Simulation summary

1. ScFe10Co5Be32 in F-43m: r2SCAN meta-GGA density 4.64 g/cm³, energy relative to competing phases 19 meV/atom, energy of cohesion 4.30 eV atom⁻¹, density of states at the Fermi energy 0.34 per eV per atom
2. In6N4PAs in P3m1, at 6 GPa: OFR2 cell volume per atom 17.8 Å^3/atom
3. Rb4NaCe3O8 in R-3m, no. 166: r²SCAN+U DOS at EF 0.73 per eV per atom
4. Ti2ReB2 in P4/mbm, no. 127: HSE06 hybrid DFT ΔHf -0.97 eV atom⁻¹
5. Ta2V3Ru in R-3m, no. 166: r2SCAN meta-GGA cell volume per atom 15.0 Å^3/atom
6. Cs3LiSn4 in Cmcm, no. 63: r2SCAN meta-GGA convex hull distance ΔE_hull 0.0 meV/atom, energy of cohesion 2.50 eV atom⁻¹, density 4.40 g/cm³, ΔHf (incl. SOC) -0.421 eV atom⁻¹
7. Na2AgNdI6 in R3: r²SCAN+rVV10 electron DOS mass mde 4.4 m_0, 300 K effective density of conduction-band states NC 2.3e+20 cm^-3, energy difference between the first and second conduction bands 0.16 eV, mh 1.4 m_0, density of states effective mass of holes 3.0 m_0, VB effective density of states at 300 K 1.3e+20 cm^-3
8. zinc-blende ZnTe (100)/orthorhombic BaTiO3 (100) interface: r²SCAN+rVV10 work of separation (WoS) 0.645 J/m2, smallest cross-interface atomic separation 2.06 Å, interfacial dipole 0.933 eV